## La4Cu3Sb5As3 (Pmm2)
r2SCAN+rVV10 results
density ρ: 7.17 g/cm^3
atomisation energy per atom: 4.44 eV atom⁻¹
electronic DOS g(E_F): 0.30 per eV per atom

## SiB₄S₄ (No. 82)
DFT (r2SCAN) results
density ρ: 2.77 g/cm^3
atomisation energy per atom: 4.89 eV atom⁻¹

## TcO(SO4) (C2/c)
DFT (r2SCAN) results
density ρ: 4.12 g/cm^3
atomisation energy per atom: 4.70 eV atom⁻¹

## YTiSi (No. 62)
DFT (PBE) results
density ρ: 4.45 g/cm^3
energy above the convex hull of competing phases: 63 meV atom⁻¹
atomisation energy per atom: 5.29 eV atom⁻¹
electronic DOS g(E_F): 1.01 per eV per atom

## TiIrSi (No. 62)
DFT (r2SCAN) results
density ρ: 10.27 g/cm^3
atomisation energy per atom: 6.56 eV atom⁻¹
electronic DOS g(E_F): 0.75 per eV per atom

## KInTe (No. 194)
DFT (r2SCAN) results
density ρ: 4.47 g/cm^3
energy above the convex hull of competing phases: 210 meV atom⁻¹
atomisation energy per atom: 2.49 eV atom⁻¹

## PdTl2 (P-3m1)
DFT (r2SCAN) results
density ρ: 11.24 g/cm^3
energy above the convex hull of competing phases: 155 meV atom⁻¹
atomisation energy per atom: 2.77 eV atom⁻¹
electronic DOS g(E_F): 0.40 per eV per atom

## Yb₂RhAg₃ (No. 166)
DFT (r2SCAN) results
density ρ: 10.72 g/cm^3
energy above the convex hull of competing phases: 42 meV atom⁻¹
atomisation energy per atom: 3.37 eV atom⁻¹
electronic DOS g(E_F): 0.60 per eV per atom

## iridium ditelluride (IrTe₂) (No. 164), no spin
DFT (r2SCAN) results
density ρ: 9.88 g/cm^3
atomisation energy per atom: 4.20 eV atom⁻¹
electronic DOS g(E_F): 0.60 per eV per atom
expt.: IrTe2 (P-3m1): density 10.3 g/cm³ (X-ray density)

## TmPdGe (No. 44)
DFT (PBE) results
density ρ: 10.07 g/cm^3
electronic DOS g(E_F): 0.37 per eV per atom

## MgH2P2O5 (P-4)
DFT (PBE) results
density ρ: 1.31 g/cm^3
atomisation energy per atom: 4.69 eV atom⁻¹

## RbNbBr₃ (No. 194)
r2SCAN+rVV10 results
density ρ: 4.65 g/cm^3
energy above the convex hull of competing phases: 83 meV atom⁻¹
atomisation energy per atom: 3.75 eV atom⁻¹

## NbSb (No. 187)
DFT (r2SCAN) results
density ρ: 8.40 g/cm^3
energy above the convex hull of competing phases: 125 meV atom⁻¹
atomisation energy per atom: 4.72 eV atom⁻¹
electronic DOS g(E_F): 0.22 per eV per atom

## gallium(III) iodide (GaI₃) (No. 121)
r2SCAN+D4 results
density ρ: 4.22 g/cm^3
energy above the convex hull of competing phases: 20 meV atom⁻¹
expt.: GaI3 (phase not stated): density 4.5 g/cm³

## TiMoC (No. 156)
DFT (PBEsol) results
density ρ: 7.015 g/cm^3
mean nearest-neighbor separation: 2.100 Å
a-axis length: 2.986 Å
lattice constant c: 4.776 Å
Ti-site bond length averaged over the 3 nearest neighbours: 2.096 Å

## Tl2CaSnS3 (R3m)
r2SCAN+rVV10 results
density ρ: 5.94 g/cm^3
atomisation energy per atom: 3.78 eV atom⁻¹

## RbPd3S2 (C2/m)
r2SCAN+rVV10 results
density ρ: 6.55 g/cm^3
atomisation energy per atom: 3.93 eV atom⁻¹
electronic DOS g(E_F): 0.631 per eV per atom

## TiPt (Pnma)
DFT (r2SCAN) results
density ρ: 12.50 g/cm^3
energy above the convex hull of competing phases: -57 meV atom⁻¹
electronic DOS g(E_F): 0.56 per eV per atom

## K₅Sb₂Br (No. 140)
r2SCAN+rVV10 results
density ρ: 2.93 g/cm^3
atomisation energy per atom: 2.32 eV atom⁻¹

## perovskite rubidium copper trifluoride (No. 140)
DFT (r2SCAN) results
density ρ: 4.81 g/cm^3
atomisation energy per atom: 3.84 eV atom⁻¹

## SrSb (No. 187)
DFT (r2SCAN) results
density ρ: 4.62 g/cm^3
energy above the convex hull of competing phases: 12 meV atom⁻¹
atomisation energy per atom: 3.33 eV atom⁻¹
electronic DOS g(E_F): 0.06 per eV per atom

## Bi2AcO4Cl (P4/mmm)
r2SCAN+rVV10 results
density ρ: 8.48 g/cm^3
energy above the convex hull of competing phases: -14 meV atom⁻¹
atomisation energy per atom: 4.91 eV atom⁻¹

## PdSnF6 (R-3)
DFT (r2SCAN) results
density ρ: 4.99 g/cm^3
energy above the convex hull of competing phases: -59 meV atom⁻¹
atomisation energy per atom: 3.81 eV atom⁻¹

## Sr₃Ca₃IrPt₂ (No. 189)
BEEF-vdW results
density ρ: 6.21 g/cm^3
electronic DOS g(E_F): 0.36 per eV per atom

## GdRuC₂ (No. 63)
DFT (r2SCAN) results
density ρ: 8.89 g/cm^3
atomisation energy per atom: 6.66 eV atom⁻¹
electronic DOS g(E_F): 0.47 per eV per atom

## Li2Cu3Zn (P-3m1)
DFT (r2SCAN) results
density ρ: 6.14 g/cm^3
energy above the convex hull of competing phases: 80 meV atom⁻¹
atomisation energy per atom: 2.74 eV atom⁻¹
electronic DOS g(E_F): 0.28 per eV per atom

## CaPb₃Cl₄F₄ (No. 99)
DFT (r2SCAN) results
density ρ: 6.20 g/cm^3
energy above the convex hull of competing phases: 30 meV atom⁻¹
atomisation energy per atom: 4.00 eV atom⁻¹

## Re3As7 (Im-3m)
DFT (PBE) results
density ρ: 10.38 g/cm^3
energy above the convex hull of competing phases: -14 meV atom⁻¹
atomisation energy per atom: 4.49 eV atom⁻¹
electronic DOS g(E_F): 0.67 per eV per atom

## K₃Cr₄S₈ (No. 166)
DFT (PBE) results
density ρ: 3.11 g/cm^3
energy above the convex hull of competing phases: 134 meV atom⁻¹
atomisation energy per atom: 3.67 eV atom⁻¹
electronic DOS g(E_F): 0.50 per eV per atom

## A15 V₃Pt
DFT (PBEsol) results
density ρ: 10.75 g/cm^3
mean nearest-neighbor separation: 2.447 Å
a-axis length: 4.754 Å
Pt-site bond length averaged over the 12 nearest neighbours: 2.658 Å
expt.: a = 4.814 Å (A15)

## LiGaGe (No. 216)
DFT (PBEsol) results
density ρ: 4.737 g/cm^3
mean nearest-neighbor separation: 2.571 Å
a-axis length: 5.938 Å
Ga-site bond length averaged over the 4 nearest neighbours: 2.571 Å
expt.: LiGaGe (hexagonal, P63mc): density 4.84 g/cm³ (from lattice constants)

## wurtzite beryllium selenide
DFT (PBEsol) results
density ρ: 4.342 g/cm^3
mean nearest-neighbor separation: 2.217 Å
a-axis length: 3.611 Å
lattice constant c: 5.958 Å
Se-site bond length averaged over the 4 nearest neighbours: 2.219 Å
expt.: BeSe (zincblende, F-43m): density 4.32 g/cm³ (calculated (X-ray) density)